| Formula | Method | Calculated mismatch between 1.7 eV and the gap by G0W0 with spin-orbit coupling [eV] |
|---|---|---|
| demicheleite-(Cl) (bismuth sulfochloride) | derived from G₀W₀@r2SCAN (with r2SCAN's spin-orbit coupling added) | 0.47 |